First-principles data

fcc elemental silver (Ag); DFT (r2SCAN); electronic specific heat C_el: 0.2 J/(mol K)